Calculated properties

DFT (r2SCAN) gives CuNiZrTe3 [C2/m, #12] an E above hull of 40 meV/atom, a cohesion energy of 4.08 eV/atom, a total density of states (TDOS) at EF of 0.41 per eV per atom, an unrenormalized Sommerfeld coefficient γ0 of 5.82 mJ/(mol K²), a density of 6.65 g/cm³ and a formation energy with SOC of -0.562 eV/atom.

DFT (r2SCAN) predicts that Sr7Ag2Au2 [Imm2, #44] has an E above hull of 34 meV/atom, a cohesion energy of 2.68 eV/atom, a total density of states (TDOS) at EF of 0.63 per eV per atom, an unrenormalized Sommerfeld coefficient γ0 of 16.2 mJ/(mol K²), a density of 5.10 g/cm³ and a formation energy with SOC of -0.401 eV/atom.

DFT (r2SCAN) predicts that ThCu2Sn2 [P4/nmm] has an E above hull of 12 meV/atom, a cohesion energy of 4.42 eV/atom, a total density of states (TDOS) at EF of 0.22 per eV per atom, an unrenormalized Sommerfeld coefficient γ0 of 2.60 mJ/(mol K²), a density of 9.54 g/cm³ and a formation energy with SOC of -0.368 eV/atom.

DFT (r2SCAN) predicts that Mo2Cr4Ge3C3 [C2/c] has an E above hull of 41 meV/atom, a cohesion energy of 5.02 eV/atom, a total density of states (TDOS) at EF of 0.56 per eV per atom, an unrenormalized Sommerfeld coefficient γ0 of 15.8 mJ/(mol K²) and a density of 7.29 g/cm³.

DFT (r2SCAN) predicts that SrRuSn4 [I4/mcm, #140] has an E above hull of 81 meV/atom, a cohesion energy of 3.82 eV/atom, a total density of states (TDOS) at EF of 0.34 per eV per atom, an unrenormalized Sommerfeld coefficient γ0 of 4.80 mJ/(mol K²), a density of 6.86 g/cm³ and a formation energy with SOC of -0.301 eV/atom.

DFT (r2SCAN) gives Mo3MnB4 [Pmm2, #25] an E above hull of 10 meV/atom, a cohesion energy of 6.11 eV/atom, a total density of states (TDOS) at EF of 0.32 per eV per atom, an unrenormalized Sommerfeld coefficient γ0 of 6.08 mJ/(mol K²) and a density of 8.07 g/cm³.

DFT (r2SCAN) predicts that CaGaGe [Pnma, #62] has an E above hull of 81 meV/atom, a cohesion energy of 3.47 eV/atom, a total density of states (TDOS) at EF of 0.27 per eV per atom, an unrenormalized Sommerfeld coefficient γ0 of 1.92 mJ/(mol K²) and a density of 4.67 g/cm³.

DFT (r2SCAN) gives CsP2SeO8 [C2/m] an E above hull of 96 meV/atom, a cohesion energy of 4.45 eV/atom, a total density of states (TDOS) at EF of 0.20 per eV per atom, an unrenormalized Sommerfeld coefficient γ0 of 5.5 mJ/(mol K²) and a density of 3.69 g/cm³.

DFT (r2SCAN) predicts that LaNi2In2 [C2/m] has an E above hull of 0.0 meV/atom, a cohesion energy of 4.06 eV/atom, a total density of states (TDOS) at EF of 0.56 per eV per atom, an unrenormalized Sommerfeld coefficient γ0 of 6.60 mJ/(mol K²) and a density of 7.86 g/cm³.

DFT (r2SCAN) predicts that V6Ru5Rh [C2/m, #12] has an E above hull of 27 meV/atom, a cohesion energy of 5.73 eV/atom, a total density of states (TDOS) at EF of 0.55 per eV per atom, an unrenormalized Sommerfeld coefficient γ0 of 15.7 mJ/(mol K²) and a density of 9.39 g/cm³.

DFT (r2SCAN) predicts that La8Ir4Ag [C2/m, #12] has an E above hull of 25 meV/atom, a cohesion energy of 5.47 eV/atom, a total density of states (TDOS) at EF of 0.73 per eV per atom, an unrenormalized Sommerfeld coefficient γ0 of 22.4 mJ/(mol K²), a density of 8.15 g/cm³ and a formation energy with SOC of -0.620 eV/atom.

DFT (r2SCAN) gives CrNi2Pt [I-4m2, #119] an E above hull of 76 meV/atom, a cohesion energy of 4.78 eV/atom, a total density of states (TDOS) at EF of 0.96 per eV per atom, an unrenormalized Sommerfeld coefficient γ0 of 9.08 mJ/(mol K²), a density of 12.3 g/cm³ and a formation energy with SOC of -0.163 eV/atom.

DFT (r2SCAN) predicts that MgPd4Sb [C2/m] has an E above hull of 85 meV/atom, a cohesion energy of 3.93 eV/atom, a total density of states (TDOS) at EF of 0.43 per eV per atom, an unrenormalized Sommerfeld coefficient γ0 of 6.18 mJ/(mol K²), a density of 9.81 g/cm³ and a formation energy with SOC of -0.477 eV/atom.

DFT (r2SCAN) gives ordered Hf2.5Ti0.5Rh2 [P4/mmm, #123] an E above hull of 41 meV/atom, a cohesion energy of 6.55 eV/atom, a total density of states (TDOS) at EF of 0.63 per eV per atom, an unrenormalized Sommerfeld coefficient γ0 of 7.45 mJ/(mol K²), a density of 12.69 g/cm³ and a formation energy with SOC of -0.734 eV/atom.

DFT (r2SCAN) gives Ca3MnN4 [Pnma] an E above hull of 31 meV/atom, a cohesion energy of 4.51 eV/atom, a total density of states (TDOS) at EF of 0.27 per eV per atom, an unrenormalized Sommerfeld coefficient γ0 of 5.04 mJ/(mol K²) and a density of 3.59 g/cm³.

DFT (r2SCAN) gives TaNbWMo [P4mm, #99] an E above hull of 15 meV/atom, a cohesion energy of 7.11 eV/atom, a total density of states (TDOS) at EF of 0.57 per eV per atom, an unrenormalized Sommerfeld coefficient γ0 of 5.40 mJ/(mol K²), a density of 13.75 g/cm³ and a formation energy with SOC of -0.114 eV/atom. In experiments on TaNbWMo (bcc, Im-3m), the density is 13.75 g/cm³ (as-cast, near-equiatomic).

DFT (r2SCAN) predicts that V5WRu4 [P4/mmm, #123] has an E above hull of 26 meV/atom, a cohesion energy of 5.94 eV/atom, a total density of states (TDOS) at EF of 0.87 per eV per atom, an unrenormalized Sommerfeld coefficient γ0 of 20.6 mJ/(mol K²), a density of 10.28 g/cm³ and a formation energy with SOC of -0.282 eV/atom.

r²SCAN+rVV10 gives La6RuIr2Br3 [C2/m] an E above hull of 0.0 meV/atom, a cohesion energy of 5.57 eV/atom, a total density of states (TDOS) at EF of 0.38 per eV per atom, an unrenormalized Sommerfeld coefficient γ0 of 10.7 mJ/(mol K²), a density of 7.40 g/cm³ and a formation energy with SOC of -1.244 eV/atom.

DFT (r2SCAN) predicts that Ca2RuPdSn4 [Amm2, #38] has an E above hull of 5 meV/atom, a cohesion energy of 4.02 eV/atom, a total density of states (TDOS) at EF of 0.39 per eV per atom, an unrenormalized Sommerfeld coefficient γ0 of 7.36 mJ/(mol K²), a density of 7.01 g/cm³ and a formation energy with SOC of -0.563 eV/atom.

r²SCAN+rVV10 predicts that NbVTe4 [P2/m, #10] has an E above hull of 62 meV/atom, a cohesion energy of 4.11 eV/atom, a total density of states (TDOS) at EF of 0.29 per eV per atom, an unrenormalized Sommerfeld coefficient γ0 of 4.14 mJ/(mol K²), a density of 6.62 g/cm³ and a formation energy with SOC of -0.482 eV/atom.

DFT (r2SCAN) gives La2Au2Zn [C2/m] an E above hull of 40 meV/atom, a cohesion energy of 3.99 eV/atom, a total density of states (TDOS) at EF of 0.87 per eV per atom, an unrenormalized Sommerfeld coefficient γ0 of 10.25 mJ/(mol K²), a density of 9.80 g/cm³ and a formation energy with SOC of -0.782 eV/atom.

r²SCAN+rVV10 predicts that ordered Ba0.5Sr0.5Zn [R3m, #160] has an E above hull of 0.0 meV/atom, a cohesion energy of 2.07 eV/atom, a total density of states (TDOS) at EF of 0.68 per eV per atom, an unrenormalized Sommerfeld coefficient γ0 of 3.20 mJ/(mol K²) and a density of 4.06 g/cm³.

DFT (r2SCAN) predicts that Sr2Pt4P3 [I-4m2, #119] has an E above hull of 12 meV/atom, a cohesion energy of 5.09 eV/atom, a total density of states (TDOS) at EF of 0.53 per eV per atom, an unrenormalized Sommerfeld coefficient γ0 of 11.25 mJ/(mol K²), a density of 10.26 g/cm³ and a formation energy with SOC of -1.011 eV/atom.

DFT (r2SCAN) gives La5Ge3C [P63/mcm, #193] an E above hull of 97 meV/atom, a cohesion energy of 5.05 eV/atom, a total density of states (TDOS) at EF of 0.96 per eV per atom, an unrenormalized Sommerfeld coefficient γ0 of 20.43 mJ/(mol K²) and a density of 6.23 g/cm³.